Calculated properties

- Cu2S [P-3m1]: HSE06+D3 E_f 0.00 eV per atom [expt.: Cu2S (P21/c): formation enthalpy = -19 kcal/mol, or -0.275 eV/atom (crystalline, from alpha sulfur)]
- Sn2SrBa2 [No. 127]: DFT-r2SCAN mean Ba Bader volume 33.4 Å3, mean Sr Bader volume 31.0 Å3, mean Sn Bader volume 52.8 Å3